Crystal & Symmetry & Case & Functional & Result & lab value \\
\hline
trigonal SnTa$_{2}$O$_{6}$ & P-31m, no. 162 & - & r²SCAN+rVV10 & theoretical band-gap energy 2.1 eV & - \\
MgCdGa4O8 & F-43m & +2% biaxial strain in the (001) plane, other dimensions held & LDA & theoretical minimum direct band gap 2.135 eV & - \\
rhombohedral Mg$_{2}$SiGeO$_{6}$ & R3, no. 146 & - & rSCAN & theoretical band-gap energy 5.4 eV & - \\
monoclinic copper(II) fluoride & P2$_{1}$/c, no. 14 & - & r²SCAN+rVV10 & volumetric mass density 4.98 g cm⁻³; E$_{compound}$ − E$_{competing}$ phases -210 meV atom⁻¹; cohesive energy E$_{c}$ 3.82 eV atom⁻¹ & density = 4.85 g/cm³, cohesive energy = 3.55 eV per atom (heats of formation) \\